DFT results

Task: estimate the r2SCAN result for Pt<sub>3</sub>Sb<sub>2</sub> in P-3m1.
Answer: volume 20.0 Å³/atom

Task: estimate the r2SCAN result for KHgPd2F8 in P-1.
Answer: volume 15.3 Å³/atom